DFT results

Formula	Space group	Case	Method	Remark	Result
PbSiO3	P2/c	-	DFT (r2SCAN)	-	hole mass (along b) 1.2 m_e; hole mass (along [101]) 5.1 m_e; hole mass (at 9° from [10−1]) 13 m_e
Ca2GdOsO6	C2/m	-	DFT (r2SCAN)	-	formation energy -2.7 eV/atom
LiP	P21/c	conduction electrons	r²SCAN with spin–orbit coupling	The undoped crystal's own electrons and holes change the coefficient by 10 μV/K or more up to 10¹⁸ per cm³ at 900 K, and the second set's often at heavier doping and lower temperature too. Those values hang on the gap, and on giving electrons and holes the same relaxation time. r2SCAN usually makes a gap too narrow. HSE06 gives these bands a gap of 1.49 eV	highest power factor over relaxation time (600 K) 21 ×10¹⁰ W/(m K² s)
Im-3m Fe (110) deposited on Pm-3m RuAl (110)	-	-	r²SCAN+rVV10	-	work of separation 5.24 J/m²; shortest distance across 2.50 Å; contact potential -0.18 eV